DFT results

At the DFT-HSE06 level, the v(Sb)–Ga(Sb) center in zinc-blende GaSb [F-43m, no. 216] (remark: Ga_Sb–v_Sb(0) may not be converged; Ga_Sb–v_Sb can rearrange into a lower defect; shallow levels aren't counted) shows a highest stable charge of 0 e.